First-principles data

| crystal | space group | method | net magnetic moment [μB/formula unit] |
|---|---|---|---|
| monoclinic sodium gallium hydride NaGa2H7 | P2_1 | DFT (r2SCAN) | 0.00 |
| Sr2ZnCuO4 | Amm2 | BLYP | 0.00 |